First-principles data

PbTe₂ (Pnnm, no. 58) | r2SCAN+rVV10 shifted to the HSE06 gap | calculated onset–gap separation (E_onset − E_gap): 0.27 eV | threshold energy for direct absorption of 10 per micrometer: 1.02 eV | direct absorption coefficient at 589 nm: 27 per μm | ideal solar cell efficiency for a 0.5 μm thick absorber with direct absorption only: 17.5 %
CuScSnS₄ (Imma, no. 74) | r2SCAN shifted to the HSE06 gap | calculated onset–gap separation (E_onset − E_gap): 0.03 eV | threshold energy for direct absorption of 10 per micrometer: 2.12 eV | direct absorption coefficient at 589 nm: 8.1 per μm | ideal solar cell efficiency for a 0.5 μm thick absorber with direct absorption only: 26.3 %
Na₂HgZnF₈ (P-1, no. 2) | r2SCAN shifted to the HSE06 gap | calculated onset–gap separation (E_onset − E_gap): 0.00 eV | threshold energy for direct absorption of 10 per micrometer: 1.56 eV | direct absorption coefficient at 589 nm: 0.00 per μm | ideal solar cell efficiency for a 0.5 μm thick absorber with direct absorption only: 17.8 %
TlNpCl₆ (P-31c, no. 163) | r2SCAN+rVV10 shifted to the HSE06 gap | calculated onset–gap separation (E_onset − E_gap): 0.24 eV | threshold energy for direct absorption of 10 per micrometer: 2.85 eV | direct absorption coefficient at 589 nm: 0.10 per μm | ideal solar cell efficiency for a 0.5 μm thick absorber with direct absorption only: 16.3 %
K₃YU₂Se₆ (C2/m, no. 12) | r2SCAN+rVV10 shifted to the HSE06 gap | calculated onset–gap separation (E_onset − E_gap): 0.00 eV | threshold energy for direct absorption of 10 per micrometer: 1.45 eV | direct absorption coefficient at 589 nm: 14 per μm | ideal solar cell efficiency for a 0.5 μm thick absorber with direct absorption only: 32.6 %
Tl₂Cu₂TeO₆ (C2/m, no. 12) | r2SCAN shifted to the HSE06 gap | calculated onset–gap separation (E_onset − E_gap): 0.56 eV | threshold energy for direct absorption of 10 per micrometer: 2.82 eV | direct absorption coefficient at 589 nm: 0.00 per μm | ideal solar cell efficiency for a 0.5 μm thick absorber with direct absorption only: 5.4 %
BiMg₂ZrO₆ (R3, no. 146) | r2SCAN shifted to the HSE06 gap | calculated onset–gap separation (E_onset − E_gap): 1.55 eV | threshold energy for direct absorption of 10 per micrometer: 2.74 eV | direct absorption coefficient at 589 nm: 0.00 per μm | ideal solar cell efficiency for a 0.5 μm thick absorber with direct absorption only: 3.3 %
Sr₂NAt (R-3m, no. 166) | r2SCAN shifted to the HSE06 gap+SOC | calculated onset–gap separation (E_onset − E_gap): 0.49 eV | threshold energy for direct absorption of 10 per micrometer: 3.16 eV | direct absorption coefficient at 589 nm: 0.42 per μm | ideal solar cell efficiency for a 0.5 μm thick absorber with direct absorption only: 14.4 %
Ba₃SnTa₂O₉ (P-3m1, no. 164) | r2SCAN shifted to the HSE06 gap | calculated onset–gap separation (E_onset − E_gap): 0.33 eV | threshold energy for direct absorption of 10 per micrometer: 3.20 eV | direct absorption coefficient at 589 nm: 0.00 per μm | ideal solar cell efficiency for a 0.5 μm thick absorber with direct absorption only: 6.6 %
C₈H₂₂I₆N₂ (P-1, no. 2) | r2SCAN+rVV10 shifted to the HSE06 gap | calculated onset–gap separation (E_onset − E_gap): 0.05 eV | threshold energy for direct absorption of 10 per micrometer: 2.34 eV | direct absorption coefficient at 589 nm: 0.00 per μm | ideal solar cell efficiency for a 0.5 μm thick absorber with direct absorption only: 16.2 %
YAgSeS (Cmm2, no. 35) | r2SCAN shifted to the HSE06 gap | calculated onset–gap separation (E_onset − E_gap): 0.65 eV | threshold energy for direct absorption of 10 per micrometer: 3.04 eV | direct absorption coefficient at 589 nm: 0.0077 per μm | ideal solar cell efficiency for a 0.5 μm thick absorber with direct absorption only: 8.7 %
In2S3 (P21/m) | r2SCAN shifted to the HSE06 gap | calculated onset–gap separation (E_onset − E_gap): 0.26 eV | threshold energy for direct absorption of 10 per micrometer: 3.38 eV | direct absorption coefficient at 589 nm: 0.00 per μm | ideal solar cell efficiency for a 0.5 μm thick absorber with direct absorption only: 10.4 %
CaAgCl₄ (I4₁md, no. 109) | r2SCAN+rVV10 shifted to the HSE06 gap | calculated onset–gap separation (E_onset − E_gap): 0.39 eV | threshold energy for direct absorption of 10 per micrometer: 1.75 eV | direct absorption coefficient at 589 nm: 34 per μm | ideal solar cell efficiency for a 0.5 μm thick absorber with direct absorption only: 20.6 %
BiMnSe₂Br (Pnma, no. 62) | r2SCAN+rVV10 shifted to the HSE06 gap | calculated onset–gap separation (E_onset − E_gap): 0.25 eV | threshold energy for direct absorption of 10 per micrometer: 2.72 eV | direct absorption coefficient at 589 nm: 0.00 per μm | ideal solar cell efficiency for a 0.5 μm thick absorber with direct absorption only: 11.3 %
CsLiOs₂O₈ (C2/m, no. 12) | r2SCAN shifted to the HSE06 gap | calculated onset–gap separation (E_onset − E_gap): 0.09 eV | threshold energy for direct absorption of 10 per micrometer: 2.51 eV | direct absorption coefficient at 589 nm: 1.5 per μm | ideal solar cell efficiency for a 0.5 μm thick absorber with direct absorption only: 17.4 %
ZnIrTeO₆ (P-31c, no. 163) | r2SCAN shifted to the HSE06 gap | calculated onset–gap separation (E_onset − E_gap): 0.07 eV | threshold energy for direct absorption of 10 per micrometer: 1.42 eV | ideal solar cell efficiency for a 0.5 μm thick absorber with direct absorption only: 28.9 %
Li₄SrBi₂ (R-3m, no. 166) | r2SCAN shifted to the HSE06 gap+SOC | calculated onset–gap separation (E_onset − E_gap): 0.59 eV | threshold energy for direct absorption of 10 per micrometer: 1.89 eV | direct absorption coefficient at 589 nm: 28 per μm | ideal solar cell efficiency for a 0.5 μm thick absorber with direct absorption only: 7.0 %
Sc2Te3 (R-3m) | r2SCAN shifted to the HSE06 gap+SOC | calculated onset–gap separation (E_onset − E_gap): 0.81 eV | threshold energy for direct absorption of 10 per micrometer: 2.02 eV | direct absorption coefficient at 589 nm: 14 per μm | ideal solar cell efficiency for a 0.5 μm thick absorber with direct absorption only: 11.3 %
Cu2ZnSiSe2S2 (C2) | r2SCAN shifted to the HSE06 gap | calculated onset–gap separation (E_onset − E_gap): 0.10 eV | threshold energy for direct absorption of 10 per micrometer: 3.12 eV | direct absorption coefficient at 589 nm: 0.68 per μm | ideal solar cell efficiency for a 0.5 μm thick absorber with direct absorption only: 18.1 %
Tl2ZnSnBr6 (R-3) | r2SCAN+rVV10 shifted to the HSE06 gap | calculated onset–gap separation (E_onset − E_gap): 0.51 eV | threshold energy for direct absorption of 10 per micrometer: 2.94 eV | direct absorption coefficient at 589 nm: 0.00 per μm | ideal solar cell efficiency for a 0.5 μm thick absorber with direct absorption only: 5.0 %
GeWF6 (R-3) | r2SCAN+U shifted to the HSE06 gap | calculated onset–gap separation (E_onset − E_gap): 1.04 eV | threshold energy for direct absorption of 10 per micrometer: 4.03 eV | direct absorption coefficient at 589 nm: 0.26 per μm | ideal solar cell efficiency for a 0.5 μm thick absorber with direct absorption only: 2.7 %
Cu₈SiS₆ (Pmn2₁, no. 31) | r2SCAN shifted to the HSE06 gap | calculated onset–gap separation (E_onset − E_gap): 0.09 eV | threshold energy for direct absorption of 10 per micrometer: 2.87 eV | direct absorption coefficient at 589 nm: 1.1 per μm | ideal solar cell efficiency for a 0.5 μm thick absorber with direct absorption only: 19.9 %
WCl₆ (R-3, no. 148) | r2SCAN+rVV10 shifted to the HSE06 gap | calculated onset–gap separation (E_onset − E_gap): 0.00 eV | threshold energy for direct absorption of 10 per micrometer: 2.76 eV | direct absorption coefficient at 589 nm: 0.00 per μm | ideal solar cell efficiency for a 0.5 μm thick absorber with direct absorption only: 10.6 %
Tl₃Tb₂YS₆ (C2/m, no. 12) | r2SCAN+rVV10 shifted to the HSE06 gap (remark: 4f levels left out) | calculated onset–gap separation (E_onset − E_gap): 1.09 eV | threshold energy for direct absorption of 10 per micrometer: 3.68 eV | direct absorption coefficient at 589 nm: 0.00 per μm | ideal solar cell efficiency for a 0.5 μm thick absorber with direct absorption only: 1.7 %
AuAlTe2 (Ibam) | r2SCAN+rVV10 shifted to the HSE06 gap | calculated onset–gap separation (E_onset − E_gap): 0.78 eV | threshold energy for direct absorption of 10 per micrometer: 2.77 eV | direct absorption coefficient at 589 nm: 0.88 per μm | ideal solar cell efficiency for a 0.5 μm thick absorber with direct absorption only: 18.5 %
Ag2MgGeS4 (Pmn21) | r2SCAN shifted to the HSE06 gap | calculated onset–gap separation (E_onset − E_gap): 0.21 eV | threshold energy for direct absorption of 10 per micrometer: 3.46 eV | direct absorption coefficient at 589 nm: 0.00 per μm | ideal solar cell efficiency for a 0.5 μm thick absorber with direct absorption only: 14.0 %
K₂Se₂ (P-62m, no. 189) | r2SCAN+rVV10 shifted to the HSE06 gap | calculated onset–gap separation (E_onset − E_gap): 2.36 eV | threshold energy for direct absorption of 10 per micrometer: 4.43 eV | direct absorption coefficient at 589 nm: 0.00 per μm | ideal solar cell efficiency for a 0.5 μm thick absorber with direct absorption only: 4.8 %
FeZr₆Cl₁₄ (Cmce, no. 64) | r2SCAN+rVV10 shifted to the HSE06 gap | calculated onset–gap separation (E_onset − E_gap): 0.08 eV | threshold energy for direct absorption of 10 per micrometer: 2.50 eV | direct absorption coefficient at 589 nm: 0.00 per μm | ideal solar cell efficiency for a 0.5 μm thick absorber with direct absorption only: 14.9 %
Li3Ni3MnO8 (P-1) | r2SCAN+U shifted to the HSE06 gap | calculated onset–gap separation (E_onset − E_gap): 0.22 eV | threshold energy for direct absorption of 10 per micrometer: 3.13 eV | direct absorption coefficient at 589 nm: 0.00 per μm | ideal solar cell efficiency for a 0.5 μm thick absorber with direct absorption only: 15.5 %
LaYCr₂O₈ (I-4m2, no. 119) | r2SCAN+U shifted to the HSE06 gap | calculated onset–gap separation (E_onset − E_gap): 0.21 eV | threshold energy for direct absorption of 10 per micrometer: 2.45 eV | direct absorption coefficient at 589 nm: 0.00 per μm | ideal solar cell efficiency for a 0.5 μm thick absorber with direct absorption only: 12.3 %
Bi2Se2S (Pnma) | r2SCAN+rVV10 shifted to the HSE06 gap | calculated onset–gap separation (E_onset − E_gap): 0.23 eV | threshold energy for direct absorption of 10 per micrometer: 2.08 eV | direct absorption coefficient at 589 nm: 12 per μm | ideal solar cell efficiency for a 0.5 μm thick absorber with direct absorption only: 26.1 %
Ag₃Br₂F (Cmc2₁, no. 36) | r2SCAN shifted to the HSE06 gap | calculated onset–gap separation (E_onset − E_gap): 0.86 eV | threshold energy for direct absorption of 10 per micrometer: 3.82 eV | direct absorption coefficient at 589 nm: 0.32 per μm | ideal solar cell efficiency for a 0.5 μm thick absorber with direct absorption only: 10.2 %